{"formula": "I-42d AgAlSe2(101) on I-42d AgInS2(101)", "xc": "r2SCAN+rVV10", "remark": "not checked against measurements", "valence offset (film less substrate) [eV]": 0.01, "conduction offset (film less substrate) [eV]": 0.99}
{"formula": "P-4m2 AlInP2(112) [zincblende (110)] on I-42d CdSnP2(110), fit 3", "xc": "HSE", "remark": "not checked against measurements", "valence offset (film less substrate) [eV]": -0.35, "conduction offset (film less substrate) [eV]": 0.63}
{"formula": "cubic LiBr(110)/cubic K2Se(110) heterostructure, lattice match 2", "xc": "r2SCAN+rVV10 with HSE06 band edges", "valence offset (film less substrate) [eV]": -2.04, "conduction offset (film less substrate) [eV]": 1.13}
{"formula": "R-3 BaSnF6(01-12) on F-43m InP(110)", "xc": "r2SCAN+rVV10 with HSE06 band edges", "valence offset (film less substrate) [eV]": -5.57, "conduction offset (film less substrate) [eV]": 0.802}
{"formula": "tetragonal CuInS2(110)/orthorhombic La3TaO7(001) heterostructure", "xc": "r2SCAN+rVV10 with HSE06 band edges", "valence offset (film less substrate) [eV]": 2.44, "conduction offset (film less substrate) [eV]": -1.30}
{"formula": "cubic ZnS(100)/tetragonal HfO2(001) heterostructure, lattice match 2", "xc": "r2SCAN+rVV10 with HSE06 band edges", "valence offset (film less substrate) [eV]": 3.14, "conduction offset (film less substrate) [eV]": 0.236}
{"formula": "P63mc CdS(10-10) on P63/mmc InSe(0001)", "xc": "r2SCAN+rVV10 with HSE06 band edges", "valence offset (film less substrate) [eV]": -0.41, "conduction offset (film less substrate) [eV]": 0.66}
{"formula": "cubic CdSe(110)/rhombohedral RbLuO2(10-14) heterostructure", "xc": "r2SCAN+rVV10 with HSE06 band edges", "valence offset (film less substrate) [eV]": 0.0463, "conduction offset (film less substrate) [eV]": -3.73}